B3PW91 predicts that Ge2STe [Cm] (+1.5% biaxial strain in the (100) plane, other dimensions held) has a calculated smallest direct gap of 1.362 eV.
SCAN+rVV10 predicts that SiGe4C3 [I-42m] (+1.5% biaxial strain in the (100) plane) has a calculated band gap of 0.5 eV.